DFT results

Task: estimate the PBEsol result for Ta2ZrHfGe2 (space group I4mm).
Answer: conventional cell volume 216.4 Å³ and number of formula units Z 2

Q: What does optPBE-vdW give for W2Ge3 (space group I4/mmm)?
A: The unit cell volume (Z = 2) is 156.8 Å³.

Q: What does r²SCAN give for GaMg3N (space group Pm-3m)?
A: The unit-cell volume (5 atoms) is 76.83 Å³.

Q: What does r2SCAN+rVV10 give for ScAs3S6 (space group R-3)?
A: The unit cell volume (hexagonal axes, Z = 6) is 1460 Å³.

Q: What does r2SCAN+U give for Mo3NaO8 (space group C2/m)?
A: The volume of the unit cell (Z = 2) is 366.7 Å³.

Q: What does r²SCAN give for AlPt4Ti5 (space group P4/mmm)?
A: The unit cell volume is 157.3 Å³, the number of atoms in the cell is 10 and the volume per atom is 15.73 Å³.

Q: What does r2SCAN+rVV10 give for MgSnN2 (space group I41/amd)?
A: The unit cell volume is 177.3 Å³ and the number of formula units Z is 4.

Q: What does r²SCAN give for LuBO3 (space group P-62c)?
A: The conventional cell volume is 245.0 Å³ and the number of atoms in the cell is 20.